r2SCAN+rVV10 run on CsHg2PuCl8 [P-1, #2] finished: energy above hull = 86 meV/atom, cohesive energy = 2.97 eV/atom, density = 4.82 g/cm³, formation energy with spin-orbit coupling = -1.584 eV/atom
r2SCAN meta-GGA run on Li2CeCu2S4 [C2/m, #12] finished: energy above hull = 41 meV/atom, cohesive energy = 4.23 eV/atom, density = 3.99 g/cm³
r2SCAN+rVV10 run on FrK5Br6 [C2/m, #12] finished: energy above hull = 27 meV/atom, density = 3.31 g/cm³, formation energy with spin-orbit coupling = -1.953 eV/atom
r2SCAN+rVV10 run on C11H15BO3 [P-1] finished: energy above hull = 150 meV/atom, cohesive energy = 4.85 eV/atom, density = 1.39 g/cm³
r2SCAN+U run on Tl2Co3RuF12 [C2/m, #12] finished: energy above hull = 51 meV/atom, density = 5.18 g/cm³, formation energy with spin-orbit coupling = -2.150 eV/atom
r2SCAN+rVV10 run on Li2Tl2NpSe4 [C2/m, #12] finished: energy above hull = 20 meV/atom, cohesive energy = 3.80 eV/atom, density = 7.05 g/cm³, formation energy with spin-orbit coupling = -1.115 eV/atom
r2SCAN+rVV10 run on CoH4C6O3 [P-1, #2] finished: energy above hull = 313 meV/atom, cohesive energy = 5.26 eV/atom, density = 1.91 g/cm³
r2SCAN meta-GGA run on Sr2Bi2O2S3 [C2/m, #12] finished: energy above hull = 0.0 meV/atom, cohesive energy = 4.24 eV/atom, density = 5.82 g/cm³, formation energy with spin-orbit coupling = -1.637 eV/atom
r2SCAN+rVV10 run on Sr4RhCuZn2 [P-6m2, #187] finished: energy above hull = 0.0 meV/atom, cohesive energy = 2.87 eV/atom, density = 4.19 g/cm³
r2SCAN+rVV10 run on K3SnTe3 [P21/c, #14] finished: energy above hull = 0.0 meV/atom, cohesive energy = 2.95 eV/atom, density = 3.71 g/cm³, formation energy with spin-orbit coupling = -0.982 eV/atom [measured: K3SnTe3 (monoclinic): density 3.66 g/cm³ (X-ray density)]
r2SCAN+rVV10 run on Cr2SeSBr2 [Pmm2, #25] finished: energy above hull = 18 meV/atom, cohesive energy = 3.70 eV/atom, density = 4.53 g/cm³
r2SCAN+rVV10 run on KNaLiBr3 [P21/m, #11] finished: energy above hull = 33 meV/atom, cohesive energy = 3.16 eV/atom, density = 2.97 g/cm³
r2SCAN+rVV10 run on RbYBe2Br8 [R-3, #148] finished: energy above hull = 33 meV/atom, cohesive energy = 3.67 eV/atom, density = 3.98 g/cm³
r2SCAN+rVV10 run on CsTlGeS3 [P-1, #2] finished: energy above hull = 0.0 meV/atom, cohesive energy = 3.58 eV/atom, density = 4.66 g/cm³, formation energy with spin-orbit coupling = -0.820 eV/atom
r2SCAN meta-GGA run on Na6O(AsO4)I [F-43m] finished: energy above hull = 0.0 meV/atom, cohesive energy = 3.61 eV/atom, density = 3.14 g/cm³, formation energy with spin-orbit coupling = -1.701 eV/atom
r2SCAN+U run on ZnMnTeO6 [P-31c, #163] finished: energy above hull = 0.0 meV/atom, density = 5.92 g/cm³, formation energy with spin-orbit coupling = -1.519 eV/atom
r2SCAN meta-GGA run on Rb3(O2)F5 [Cc, #9] finished: energy above hull = 47 meV/atom, cohesive energy = 2.99 eV/atom, density = 2.83 g/cm³
r2SCAN meta-GGA run on Pb2YbSbO6 [C2/m, #12] finished: energy above hull = 19 meV/atom, cohesive energy = 4.68 eV/atom, density = 9.49 g/cm³, formation energy with spin-orbit coupling = -1.894 eV/atom
r2SCAN+rVV10 run on K2AgBr4 [P4/mmm, #123] finished: energy above hull = 33 meV/atom, cohesive energy = 2.82 eV/atom, density = 3.65 g/cm³
r2SCAN+rVV10 run on BaH2Br4 [Fdd2, #43] finished: energy above hull = 58 meV/atom, cohesive energy = 3.02 eV/atom, density = 4.04 g/cm³
r2SCAN+U run on Cu2CoCl4 [I-42m, #121] finished: energy above hull = 33 meV/atom, density = 3.61 g/cm³
r2SCAN+rVV10 run on Tl2AmP2S7 [C2/m] finished: energy above hull = 0.0 meV/atom, cohesive energy = 3.79 eV/atom, density = 5.25 g/cm³, formation energy with spin-orbit coupling = -0.771 eV/atom
r2SCAN+U+rVV10 run on CsRbMnCl4 [P21/m, #11] finished: energy above hull = 38 meV/atom, density = 3.12 g/cm³
r2SCAN meta-GGA run on HgRuF6 [P-1, #2] finished: energy above hull = 0.0 meV/atom, cohesive energy = 3.35 eV/atom, density = 6.02 g/cm³, formation energy with spin-orbit coupling = -1.837 eV/atom
r2SCAN meta-GGA run on Ba2Sr(AsO4)2 [R-3m] finished: energy above hull = 9 meV/atom, cohesive energy = 5.15 eV/atom, density = 5.35 g/cm³
r2SCAN+rVV10 run on K2Na2NpS4 [C2/m, #12] finished: energy above hull = 60 meV/atom, cohesive energy = 3.92 eV/atom, density = 3.17 g/cm³, formation energy with spin-orbit coupling = -1.544 eV/atom
r2SCAN+rVV10 run on CsGa2PaBr8 [P-1, #2] finished: energy above hull = 102 meV/atom, cohesive energy = 3.44 eV/atom, density = 4.45 g/cm³, formation energy with spin-orbit coupling = -1.315 eV/atom
r2SCAN+rVV10 run on Li2YNpCl8 [P2/m] finished: energy above hull = 76 meV/atom, cohesive energy = 4.29 eV/atom, density = 3.44 g/cm³, formation energy with spin-orbit coupling = -2.358 eV/atom
r2SCAN+rVV10 run on Li2GaAlTe4 [I-4, #82] finished: energy above hull = 1 meV/atom, cohesive energy = 3.27 eV/atom, density = 4.36 g/cm³, formation energy with spin-orbit coupling = -0.763 eV/atom
r2SCAN meta-GGA run on BiWO4F [C2/m] finished: energy above hull = 41 meV/atom, cohesive energy = 5.34 eV/atom, density = 6.31 g/cm³, formation energy with spin-orbit coupling = -2.040 eV/atom
r2SCAN meta-GGA run on Ba3TiNb4O15 [Pc] finished: energy above hull = 15 meV/atom, cohesive energy = 6.61 eV/atom, density = 5.58 g/cm³
r2SCAN+rVV10 run on FrCeAuTe3 [Cmcm, #63] finished: energy above hull = 5 meV/atom, density = 7.21 g/cm³, formation energy with spin-orbit coupling = -1.133 eV/atom